Computed values

Formula  Symmetry  Theory  Result
orthorhombic dicalcium aluminate (Ca2Al2O5)  Ima2, No. 46  DFT (r2SCAN)  electronic part of the relative permittivity (ε_el) 3.21; ε_ion 8.36; refractive index n 1.79; double refraction 0.011; reflectivity below the band gap 0.080; clamped-ion polarisability 10.3 Å³ per formula unit
rhombohedral Na2MoBr6 (sodium molybdenum bromide)  R-3, No. 148  r2SCAN+U+rVV10  one-dimensional rms displacement of Na atoms at 0 K 0.079 Å; one-dimensional rms displacement of Mo atoms at 0 K 0.042 Å; one-dimensional rms displacement of Br atoms at 0 K 0.053 Å